DFT results

When TiCoZnSb2 (space group I4/mmm) is calculated with r2SCAN+rVV10, the volume of the unit cell is 396.2 Å³, the number of atoms in the cell is 20 and the volume per atom is 19.81 Å³. When tetradymite-type Bi2SeTe2 is calculated with MACE-MPA-0+D3(BJ) (machine-learned potential), the unit cell volume (hexagonal axes) is 481.1 Å³, the number of atoms in the cell is 15 and the volume per atom is 32.07 Å³. When Ga4SbP4As (space group R3m) is calculated with DFT-LDA, the cell volume V (hexagonal axes) is 661.8 Å³ and the number of atoms in the cell is 30. When BiNbO4 (space group Pmn21) is calculated with SevenNet-0+D3(BJ) (machine-learned potential) (remark: doubtful: it relaxed to a cell whose proportions differ from the given one's by over 8%), the unit cell volume is 188.0 Å³, the number of atoms in the cell is 12 and the volume per atom is 15.67 Å³. We ran optB88-vdW on rhombohedral S (space group R-3) and found that its cell volume V (hexagonal axes) is 421.9 Å³ and its number of atoms in the cell is 18. When chalcopyrite CuAlTe2 is calculated with HSE06+D3, the unit-cell volume is 420.6 Å³, the number of atoms in the cell is 16 and the volume per atom is 26.29 Å³. We ran r2SCAN meta-GGA on Hf4Co7Ge6 (space group Im-3m) and found that its conventional cell volume is 474.6 Å³ and its number of formula units Z is 2. We ran HSE06 hybrid DFT on LaScP2 (space group P4/mmm) and found that its cell volume V (Z = 1) is 94.30 Å³. We ran rSCAN on β′-AgCd and found that its volume of the conventional unit cell (Z = 1) is 37.33 Å³. When Li2In2GeSe6 (space group Cc) is calculated with rVV10, the unit cell volume is 1177 Å³, the number of atoms in the cell is 44 and the volume per atom is 26.74 Å³. We ran DFT-LDA on Cs3Ag2I (space group P4/mmm) (remark: doubtful: it relaxed to a cell whose proportions differ from the given one's by over 8%) and found that its unit-cell volume (Z = 1) is 229.0 Å³. We ran r2SCAN meta-GGA on TaRu6Al5 (space group Cmmm) and found that its conventional cell volume is 329.1 Å³ and its number of atoms in the cell is 24. When LaWO4 (space group Cmmm) is calculated with r2SCAN meta-GGA, the cell volume (Z = 2) is 173.4 Å³. When InAlS2 (space group I-42d) is calculated with DFT (PBEsol), the conventional cell volume (16 atoms) is 376.8 Å³. When CaSiN2 (space group I-42d) is calculated with r2SCAN meta-GGA, the conventional cell volume is 191.7 Å³, the number of atoms in the cell is 16 and the volume per atom is 11.98 Å³. When HfNbO4 (space group Pmmn) is calculated with PET-OMat-S (machine-learned potential), the unit cell volume (Z = 2) is 133.6 Å³. When MoPd2Au (space group R-3m) is calculated with r2SCAN meta-GGA, the cell volume (hexagonal axes, 12 atoms) is 187.9 Å³. When SrSn2O3 (space group Pcca) is calculated with r2SCAN+rVV10, the unit cell volume (Z = 4) is 540.2 Å³. When In4NAs2P (space group R3m) is calculated with HSE12s, the volume of the conventional unit cell (hexagonal axes) is 579.7 Å³ and the number of formula units Z is 3. When Cu2Al2TeSe3 (space group Fmm2) is calculated with HSE06+D3, the unit cell volume is 710.4 Å³, the number of formula units Z is 4 and the volume per atom is 22.20 Å³. We ran DFT (PBEsol) on AuSbSn (space group R-3m) and found that its unit cell volume (hexagonal axes) is 461.2 Å³, its number of formula units Z is 6 and its volume per atom is 25.62 Å³. We ran r2SCAN meta-GGA on MnP-type PdSn and found that its volume of the unit cell is 155.8 Å³ and its number of formula units Z is 4. We ran r2SCAN+U on TiO (space group P1) and found that its cell volume V is 149.4 Å³ and its number of formula units Z is 7. We ran r2SCAN meta-GGA on NbNiIrGa (space group I-4m2) and found that its unit cell volume is 114.0 Å³, its number of atoms in the cell is 8 and its volume per atom is 14.25 Å³.